Simulation summary

| Crystal | Symmetry | System | Method | Remark | Result |
|---|---|---|---|---|---|
| MgAu₂ZnSn | No. 156 | - | r2SCAN meta-GGA | without LO-TO splitting | highest-frequency Γ mode without LO–TO splitting 242 cm-1 |
| La2H4S | R-3m | at 600 K | r2SCAN meta-GGA | - | frequency at 50% cumulative lattice thermal conductivity for 100 nm grains 97 cm-1; frequency at 90% cumulative lattice thermal conductivity for 100 nm grains 165 cm-1 |
| TlDySe2 | R-3m | Tl vacancy, in the growth that favours it most | r²SCAN+rVV10 with HSE06 band edges | - | defect formation energy E^f for a mid-gap Fermi level -0.62 eV |
| VPtSe3Te | Cm | +1% biaxial strain in the (100) plane | r²SCAN+D3(BJ) | - | highest spin magnetic moment among all atomic sites 1.379 μB; energy difference ΔE with respect to the unstrained lattice 1.868 meV per atom; average of the two in-plane principal stresses (tension taken as positive) 1.313 GPa |
| Cs₂TiSnO₄ | No. 59 | - | r2SCAN meta-GGA | - | per-atom electron population of the occupied Cs(5p) states 5.9; Cs 5p-band center vs. VBM (occupied states) -7.66 eV; per-atom electron population of the occupied Ti(3d) states 2.2; Ti 3d-band center vs. VBM (occupied states) -2.76 eV; per-atom electron population of the occupied Sn(5s) states 1.5; Sn 5s-band center vs. VBM (occupied states) -4.02 eV |
| Rh₅Si₂B | No. 55 | - | r2SCAN meta-GGA | - | CIE L* 78; a* value 2; b* (CIELAB color) 5; C*ab 6 |
| Sc6SiGeC2 | Fm-3m | +1.6% biaxial strain in the (001) plane, other dimensions held | HSE06 hybrid DFT | - | frequency of the lowest Γ-point optical mode (negative values denote imaginary frequencies) 81.37 cm-1 |
| SrLaAlS₄ | No. 11 | - | r2SCAN meta-GGA | - | average Bader volume of Sr 19.5 Å3; average Bader volume of La 21.1 Å3; average Bader volume of Al 4.8 Å3; average Bader volume of S 32.0 Å3 |